Simulation summary

Formula; Space group; Functional; Volume per atom [Å3/atom]
rhombohedral Ra2PI; R-3m; r²SCAN+rVV10; 43.5